{"compound": "Ir3Ni", "space_group": "P-6m2", "method": "r2SCAN", "unit cell volume [Å³]": 53.82, "number of atoms in the cell": 4, "volume per atom [Å³]": 13.46}
{"compound": "LaZrTaO6", "space_group": "P321", "method": "r2SCAN", "unit cell volume (Z = 3) [Å³]": 371.2, "volume per atom [Å³]": 13.75}
{"compound": "La2NiO2", "space_group": "I4/mmm", "method": "HSE06", "cell volume V (Z = 2) [Å³]": 204.5, "volume per atom [Å³]": 20.45}
{"compound": "AgCuVSO3", "space_group": "P1", "method": "PBEsol", "cell volume V [Å³]": 108.3, "number of atoms in the cell": 7}
{"compound": "CdScO2", "space_group": "R-3m", "method": "r2SCAN", "unit cell volume (hexagonal axes) [Å³]": 174.1, "number of atoms in the cell": 12, "volume per atom [Å³]": 14.51}
{"compound": "LiAgMg2F6", "space_group": "Immm", "method": "r2SCAN", "cell volume V [Å³]": 443.2, "number of formula units Z": 4}
{"compound": "Cr4Zn2CAs", "space_group": "P-3m1", "method": "r2SCAN", "remark": "doubtful", "volume of the conventional unit cell (Z = 1) [Å³]": 108.0}
{"compound": "CsTi9Nb6N18", "space_group": "P-31m", "method": "r2SCAN", "volume of the unit cell [Å³]": 421.3, "number of formula units Z": 1}